Q: What does r²SCAN give for monoclinic Sr2CaSi2N2 in P2_1/m, monoclinic?
A: The λep⟨(ħω)²⟩ with the r²SCAN functional is 275 meV² and the Allen-Dynes logarithmic average frequency ωln calculated with the r2SCAN functional is 25.1 meV.